Calculated properties

compound & symmetry & system & theory & remark & result \\
\hline
amorphous Ge31Sb11Te58 & - & - & r²SCAN+rVV10 & a learned potential made the glass & volumetric mass density 5.646 g cm⁻³; tensile modulus 25.200 GPa; ⟨CN⟩ 2.838; bond length (mean) 2.769 Å; formation energy relative to the pure elements 0.039 eV per atom \\
BiPb$_2$F$_{11}$ & Ibam, #72 & - & DFT-r2SCAN & - & bismuth 6p occupation number per atom 0.9; normalized first moment of the occupied Bi 6p projected density of states about the VBM -4.06 eV; fluorine 2p occupation number per atom 5.6; normalized first moment of the occupied F 2p projected density of states about the VBM -2.41 eV \\
Rh$_2$MnTi & P4/mmm, #123 & - & WC & not the ground state; doubtful: it includes the strain energy of another functional's geometry & formation enthalpy -0.50 eV per atom \\
hexagonal Li2O2 & P63/mmc & holes & r²SCAN + SOC & - & Seebeck coefficient (1e+18 cm⁻³ doping, 900 K) 891 μV K⁻¹; Seebeck coefficient (1e+19 cm⁻³ doping, 900 K) 693 μV K⁻¹; Seebeck coefficient (1e+20 cm⁻³ doping, 900 K) 495 μV K⁻¹; Seebeck coefficient (1e+21 cm⁻³ doping, 900 K) 297 μV K⁻¹ \\
AuRuLa$_2$ & Amm2, #38 & - & r²SCAN, intrinsic part, bands filled at 300 K & - & SHC for spin along the spin-current direction (r2SCAN) 45 ħ/e S/cm; spin-Hall conductivity (SHC) at the r²SCAN level 7 ħ/e S/cm \\
Cu$_4$Zr$_6$TiY & I4mm, #107 & - & MACE-MPA-0 (machine-learned potential) & - & bulk modulus B$_0$ 94 GPa \\
Zr2MoGa & P4/mmm & - & DFT-r2SCAN & - & color coordinate L* 78; CIELAB a* 2; yellowness (b*) 0.00; metric chroma C*$_{ab}$ 2 \\
Sr2CaTe3 & P-3m1 & at 300 K & r²SCAN+rVV10 & - & cubic-to-harmonic force ratio in percent at classical thermal displacements 20; 100 × τ$_{4ph}$⁻¹/τ$_{total}$⁻¹ for heat-carrying modes 12; coherence contribution to lattice thermal conductivity in percent 2 \\